When Mg₂SmH₇ [P4₁2₁2] is calculated with r2SCAN, the position of the strongest infrared absorption band is 564 1/cm, the intensity of the strongest infrared line is 6386 km/mol, the infrared intensity sum is 26784 km/mol and the max. polar LO freq. is 1372 1/cm.

We ran r2SCAN+rVV10 and r2SCAN on PtGeF₆ [C2/m] and found that its position of the strongest infrared absorption band is 541 1/cm, its intensity of the strongest infrared line is 571 km/mol, its infrared intensity sum is 1981 km/mol and its max. polar LO freq. is 783 1/cm.

When V₄MnSe₈ [F4̄3m] is calculated with r2SCAN and HSE06, the position of the strongest infrared absorption band is 215 1/cm, the intensity of the strongest infrared line is 635 km/mol, the infrared intensity sum is 1054 km/mol and the max. polar LO freq. is 320 1/cm.

When CoY₂F₈ [C2/m] is calculated with r2SCAN+U and HSE06, the position of the strongest infrared absorption band is 377 1/cm, the intensity of the strongest infrared line is 705 km/mol, the infrared intensity sum is 3280 km/mol and the max. polar LO freq. is 653 1/cm.

When alpha-silver aluminate is calculated with r2SCAN, the position of the strongest infrared absorption band is 481 1/cm, the intensity of the strongest infrared line is 1655 km/mol, the infrared intensity sum is 2762 km/mol and the max. polar LO freq. is 820 1/cm.

When Sr2NH [R-3m] is calculated with r2SCAN, the position of the strongest infrared absorption band is 253 1/cm, the intensity of the strongest infrared line is 2851 km/mol, the infrared intensity sum is 6772 km/mol and the max. polar LO freq. is 843 1/cm.

When SnMgCaO₄ [Imma] is calculated with r2SCAN, the position of the strongest infrared absorption band is 385 1/cm, the intensity of the strongest infrared line is 1268 km/mol, the infrared intensity sum is 4279 km/mol and the max. polar LO freq. is 701 1/cm.

We ran r2SCAN on Rb₆Si₁₀O₂₃ [Amm2] and found that its position of the strongest infrared absorption band is 1017 1/cm, its intensity of the strongest infrared line is 3779 km/mol, its infrared intensity sum is 24331 km/mol and its max. polar LO freq. is 1155 1/cm.

We ran r2SCAN on Mg₂TeO₅ [C2/c] and found that its position of the strongest infrared absorption band is 388 1/cm, its intensity of the strongest infrared line is 772 km/mol, its infrared intensity sum is 5088 km/mol and its max. polar LO freq. is 842 1/cm.

When YBO₂Te [Cmc2₁] is calculated with r2SCAN, the position of the strongest infrared absorption band is 1452 1/cm, the intensity of the strongest infrared line is 2527 km/mol, the infrared intensity sum is 4928 km/mol and the max. polar LO freq. is 1566 1/cm.

We ran r2SCAN on Sr2SiO4 [Fddd] and found that its position of the strongest infrared absorption band is 872 1/cm, its intensity of the strongest infrared line is 829 km/mol, its infrared intensity sum is 4082 km/mol and its max. polar LO freq. is 969 1/cm.

When In₂CaP₂ [P6₃/mmc] is calculated with r2SCAN, the position of the strongest infrared absorption band is 259 1/cm, the intensity of the strongest infrared line is 1935 km/mol, the infrared intensity sum is 3027 km/mol and the max. polar LO freq. is 328 1/cm.